[GGA-PBEsol] Rh3InPb2 (No. 65): magnetic moment = 0.00 μB/formula unit
[r²SCAN+rVV10] RbPrS2 (No. 166) (remark: 4f moments left out): magnetic moment = 0.00 μB/formula unit
[r²SCAN] CoPd9Pt2 (No. 123): magnetic moment = 6.03 μB/formula unit
[r²SCAN] Li2MgC (No. 194): magnetic moment = 0.00 μB/formula unit
[MS2] L10 NiFe (No. 123): magnetic moment = 3.41 μB/formula unit
[r²SCAN] ScRh5Ge3 (No. 176): magnetic moment = 0.00 μB/formula unit
[r²SCAN+U] MgW2O6 (No. 31): magnetic moment = 0.00 μB/formula unit
[r²SCAN] YHfONS (No. 156): magnetic moment = 0.00 μB/formula unit
[HSE] LiZrCoSi (No. 129) (remark: another spin order may be lower): magnetic moment = 1.18 μB/formula unit
[r²SCAN+rVV10] Lu2CdSe4 (No. 62): magnetic moment = 0.00 μB/formula unit
[SCAN+rVV10] TiAu2 (No. 139): magnetic moment = 0.37 μB/formula unit
[r²SCAN+rVV10] Pd2CuAg4Au2 (C2/m): magnetic moment = 0.00 μB/formula unit
[r²SCAN] Ba3Tm4O9 (R32) (remark: 4f moments left out): magnetic moment = 0.00 μB/formula unit
[GGA-PBEsol] Mo2Ir3Co3 (No. 38) (remark: other calculations of this phase find no net moment): magnetic moment = 1.58 μB/formula unit
[PBE+U] Ag10CoPb3O12 (No. 5) (remark: another spin order may be lower): magnetic moment = 3.95 μB/formula unit
[r²SCAN] SnReTe4 (No. 12) (remark: another spin order may be lower): magnetic moment = 1.49 μB/formula unit
[r²SCAN] Ba5CaO6 (No. 164): magnetic moment = 0.00 μB/formula unit
[r²SCAN] AgCo8S8 (No. 225): magnetic moment = 0.00 μB/formula unit
[r²SCAN] TlCrVI6 (No. 149) (remark: another spin order may be lower): magnetic moment = 6.00 μB/formula unit
[r²SCAN] wurtzite zinc oxide (No. 186): magnetic moment = 0.00 μB/formula unit
[r²SCAN] Mn2Pd5Ga (Pbam): magnetic moment = 9.33 μB/formula unit
[r²SCAN] manganese monoboride (MnB) (No. 141): magnetic moment = 2.19 μB/formula unit
[HSE06+D3(BJ)] 1T-VTe2 (P-3m1) (remark: other calculations of this phase find no net moment): magnetic moment = 1.48 μB/formula unit
[r²SCAN+U] CuTaO3F (No. 2): magnetic moment = 0.00 μB/formula unit
[r²SCAN] Zr2V3Al (No. 194): magnetic moment = 0.9 μB/formula unit
[r²SCAN] Cu2ZrO3 (No. 2): magnetic moment = 0.00 μB/formula unit
[r²SCAN] Cs3MgBr4Cl (No. 140): magnetic moment = 0.00 μB/formula unit
[GGA-PBEsol] RbMn5S8 (No. 12) (remark: another spin order may be lower): magnetic moment = 11.18 μB/formula unit
[r²SCAN+rVV10] thorium triselenide (ThSe3) (No. 11): magnetic moment = 0.00 μB/formula unit
[HSE] zinc germanium nitride (ZnGeN2) (No. 122): magnetic moment = 0.00 μB/formula unit
[r²SCAN+rVV10] BeSc6Br10 (No. 2): magnetic moment = 0.00 μB/formula unit
[r²SCAN] GdCoSi (No. 62): magnetic moment = 0.00 μB/formula unit